Computed values

With PET-MAD-S 1.6 (machine-learned potential), we obtain for hexagonal zirconium molybdenum nitride ZrMoN₂ in P6̄m2, No. 187 ((0001) in-plane biaxial strain of -0.75%) an energy relative to the unstrained cell of 2.078 meV/atom and a mean in-plane stress, positive in tension of -4.014 GPa.
Calculations on orthorhombic thallium gallium selenide TlGaSe₂ in I222, No. 23 with PBE yield a calculated smallest direct gap of 0.601 eV.
Calculations on tetragonal AsIn₂N in P4̄m2, No. 115 with PET-OMAD-S (machine-learned potential) yield a volume of 21.2 Å³ per atom.
With r²SCAN+rVV10, we obtain for monoclinic CILu in C2/m, No. 12 a volume of 23.0 Å³ per atom.
With optB86b-vdW, we obtain for Hf2ZrTiN4 in I4/mmm (remark: doubtful: it includes the strain energy of another functional's geometry) a formation energy of -1.95 eV per atom.
With PBE, we obtain for Ge substituting for In (site 5 of 6) in In6Al2N7As in Cm (1 in 12) a substitution energy of 0.44 eV.
With HSE06, we obtain for rhombohedral sodium lutetium oxide NaLuO₂ in R3̄m, No. 166 a calculated least direct gap of 5.49 eV and a density of 7.22 g/cm³.
Calculations on Li6MgBr6Cl2 in Fm-3m (start: r²SCAN) with G₀W₀@r²SCAN yield a least direct gap by G0W0 from r2SCAN of 7.85 eV and an excess of the least direct gap over the band gap by G0W0 from r2SCAN of 0.00 eV.